1. ScAuS2 (R3m): MACE-MPA-0 (machine-learned potential) cell volume V (hexagonal axes) 253.6 Å³, number of formula units Z 3, volume per atom 21.13 Å³
2. In2GaAlN4 (P3m1): DFT (PBE) cell volume V 108.7 Å³, number of atoms in the cell 8
3. LiLuW2O8 (P2/c): hybrid DFT (HSE06) cell volume V 273.8 Å³, number of atoms in the cell 24
4. FrPbSb (C2/m): PET-MAD-S 1.6 (machine-learned potential) cell volume V 548.2 Å³, number of atoms in the cell 12
5. LuY3Cu4Mg12S20 (Pmm2): DFT (r2SCAN) cell volume V 727.2 Å³, number of atoms in the cell 40, volume per atom 18.18 Å³
6. barium metasilicate (Amm2): MACE-MPA-0 (machine-learned potential) cell volume V (Z = 2) 139.5 Å³
7. LiCu4PAs2 (P4/mmm): PET-OMAD-S (machine-learned potential) cell volume V (8 atoms) 150.0 Å³
8. Li2TiCl5 (P2/m): DFT (r2SCAN) cell volume V 334.2 Å³, number of atoms in the cell 16
9. ordered Sn0.125Ge0.75Si0.125 (Amm2): GFN1-xTB (tight binding) cell volume V 399.4 Å³, number of atoms in the cell 16, volume per atom 24.96 Å³
10. Li3MnFe2F12 (I41md): hybrid DFT (HSE06) cell volume V 792.0 Å³, number of atoms in the cell 72
11. PdTl2Cl6 (Fm-3m): MACE-MPA-0 (machine-learned potential) cell volume V 996.2 Å³, number of atoms in the cell 36
12. HfNb2C2 (Immm): DFT (r2SCAN) cell volume V (10 atoms) 138.9 Å³, volume per atom 13.89 Å³
13. Eu2FeH6 (Fm-3m): DFT (r2SCAN) cell volume V 383.4 Å³, number of formula units Z 4
14. zinc metasilicate (R32): DFT (r2SCAN) cell volume V (hexagonal axes, Z = 6) 265.2 Å³
15. double perovskite Sr2ScTaO6 (P21/c): DFT (r2SCAN) cell volume V (20 atoms) 261.8 Å³
16. calcium metagermanate perovskite (Pnma): r2SCAN+rVV10 cell volume V 205.6 Å³, number of formula units Z 4